First-principles data

formula; symmetry; functional; remark; total magnetic moment [μB per formula unit]
Al2Ca4O11Si2; C2, No. 5; PBE0; -; 0.00
N2NiOPb3; P4/mmm, No. 123; DFT (PBEsol); another spin order may be lower; 0.57
calcite-type AlBO3; R-3c, No. 167; hybrid DFT (HSE06); -; 0.00
MgAgGe (magnesium silver germanide); P4/nmm, No. 129; DFT (r2SCAN); -; 0.00
La8Hf15Ir16Au; P-4m2; DFT (r2SCAN); -; 0.00
Y6RhTe5 (yttrium rhodium telluride); C2/m, No. 12; r2SCAN+rVV10; -; 0.93
Ca11Ga2Mg21Na2O36; P-3m1, No. 164; PBE0; -; 0.00
MnInGaAlO6; P3m1; hybrid DFT (HSE06); the magnetic order is undecided; 1.33
C32H34BO4N; P1, No. 1; r2SCAN+D4; -; 0.00
Cr2Nb3O14Sb3; R-3m, No. 166; DFT (r2SCAN); another spin order may be lower; 6.01
GaGe2NaO6 pyroxene; -; DFT (r2SCAN); -; 0.00
KBaCrCl6 (potassium barium chromium chloride); P-31c, No. 163; r2SCAN+U+rVV10; -; 3.00